orthorhombic PtNi$_{5}$Sc$_{6}$ (Cmmm)
functional: r2SCAN meta-GGA
3d orbital population per Sc atom (occupied states): 1.9
occupied Sc 3d band centre relative to E$_{F}$: -2.32 eV
3d orbital population per Ni atom (occupied states): 8.9
occupied Ni 3d band centre relative to E$_{F}$: -2.05 eV
5d orbital population per Pt atom (occupied states): 9.0
occupied Pt 5d band centre relative to E$_{F}$: -4.19 eV

orthorhombic Bi$_{5}$Au$_{6}$ (Cmmm)
functional: r2SCAN meta-GGA
5d orbital population per Au atom (occupied states): 9.7
occupied Au 5d band centre relative to E$_{F}$: -4.62 eV
6s orbital population per Bi atom (occupied states): 2.0
occupied Bi 6s band centre relative to E$_{F}$: -11.02 eV
6p orbital population per Bi atom (occupied states): 3.2
occupied Bi 6p band centre relative to E$_{F}$: -3.31 eV

tetragonal Pd$_{3}$Sr$_{2}$Ge$_{4}$Si (P$\bar{4}$m2)
functional: r2SCAN meta-GGA
4d orbital population per Pd atom (occupied states): 9.3
occupied Pd 4d band centre relative to E$_{F}$: -3.55 eV
4s orbital population per Ge atom (occupied states): 1.5
occupied Ge 4s band centre relative to E$_{F}$: -8.66 eV
4p orbital population per Ge atom (occupied states): 3.0
occupied Ge 4p band centre relative to E$_{F}$: -3.21 eV

monoclinic CuPdSr$_{2}$ (P2$_{1}$/m)
functional: r2SCAN meta-GGA
4d orbital population per Pd atom (occupied states): 9.7
occupied Pd 4d band centre relative to E$_{F}$: -2.83 eV
3d orbital population per Cu atom (occupied states): 9.9
occupied Cu 3d band centre relative to E$_{F}$: -2.74 eV

BaAl2Si2O8 (P-3)
functional: r2SCAN meta-GGA
2p orbital population per O atom (occupied states): 5.2
oxygen 2p band centre (filled states only, valence band top at zero): -2.09 eV

monoclinic Zn$_{2}$Ni$_{2}$La$_{3}$ (C2/m)
functional: r2SCAN meta-GGA
5d orbital population per La atom (occupied states): 2.5
occupied La 5d band centre relative to E$_{F}$: -1.84 eV
4f orbital population per La atom (occupied states): 0.2
occupied La 4f band centre relative to E$_{F}$: -1.45 eV
3d orbital population per Ni atom (occupied states): 8.9
occupied Ni 3d band centre relative to E$_{F}$: -1.92 eV

rhombohedral Y$_{2}$SrBa$_{3}$Sb$_{2}$O$_{12}$ (R3)
functional: r2SCAN meta-GGA
5p orbital population per Ba atom (occupied states): 5.9
barium 5p band centre (filled states only, valence band top at zero): -10.46 eV
4d orbital population per Y atom (occupied states): 1.4
yttrium 4d band centre (filled states only, valence band top at zero): -2.35 eV
5s orbital population per Sb atom (occupied states): 0.7
antimony 5s band centre (filled states only, valence band top at zero): -7.16 eV

GaAm2SbO7 (Imma)
functional: r2SCAN meta-GGA
4s orbital population per Ga atom (occupied states): 0.5
gallium 4s band centre (filled states only, valence band top at zero): -7.21 eV
4p orbital population per Ga atom (occupied states): 0.8
gallium 4p band centre (filled states only, valence band top at zero): -5.40 eV
6d orbital population per Am atom (occupied states): 1.1
americium 6d band centre (filled states only, valence band top at zero): -5.03 eV